Calculated properties

[DFT (PBE)] B2 LuAu: unit cell volume (Z = 1) = 43.52 Å³
[r2SCAN meta-GGA] rhombohedral TaZn3Ga3 [R-3m]: unit cell volume (hexagonal axes) = 348.6 Å³, number of atoms in the cell = 21
[MACE-MPA-0 (machine-learned potential)] tetragonal Zr2Au3 [P4/nmm]: cell volume V (10 atoms) = 195.7 Å³
[r2SCAN+rVV10] β-Ca2SiO4 [P21/c]: unit-cell volume = 339.4 Å³, number of atoms in the cell = 28
[r2SCAN+D3(BJ)-ATM] tetragonal TiTaS [P4/nmm]: volume of the conventional unit cell = 99.67 Å³, number of formula units Z = 2
[r2SCAN+rVV10] Cm2Se2S [Cmcm]: cell volume = 516.4 Å³, number of atoms in the cell = 20
[PET-MAD-S 1.6 (machine-learned potential)] orthorhombic ordered Ga0.8Al0.2As [Imm2]: conventional cell volume = 456.6 Å³, number of atoms in the cell = 20
[r2SCAN meta-GGA] tetragonal Sc6V24C25 [P4/m]: volume of the unit cell = 567.1 Å³, number of atoms in the cell = 55
[DFT (PBEsol)] tetragonal ordered Mg0.5Cd0.5S [P4/mmm]: cell volume (4 atoms) = 74.66 Å³
[DFT (PBEsol)] hexagonal SrGaSi [P-6m2]: cell volume V = 69.52 Å³, number of formula units Z = 1
[DFT (PBEsol)] monoclinic Rb2WF4Cl2 [C2/m]: unit cell volume = 383.2 Å³, number of formula units Z = 2
[PET-OMAD-S (machine-learned potential)] tetragonal ZrNbSi2P2 [P4mm]: conventional cell volume (6 atoms) = 94.50 Å³
[r2SCAN+SOC] hexagonal Sc2N [P6_3mc]: conventional cell volume (6 atoms) = 96.34 Å³
[r2SCAN meta-GGA] hexagonal Cu6InSn [P-6m2]: cell volume = 111.5 Å³, number of atoms in the cell = 8, volume per atom = 13.94 Å³
[DFT-LDA] tetragonal K2CdGeS4 [I-4]: volume of the unit cell (16 atoms) = 401.9 Å³, volume per atom = 25.12 Å³
[DFT (PBEsol)] cubic In4LaY [F-43m]: volume of the unit cell = 609.0 Å³, number of atoms in the cell = 24